Simulation summary

* LaTaNbGe2 (I-4m2): r2SCAN mean net atomic charge of La from Bader analysis 1.49 e, mean net atomic charge of Ta from Bader analysis 0.52 e, mean net atomic charge of Nb from Bader analysis 0.55 e, mean net atomic charge of Ge from Bader analysis -1.28 e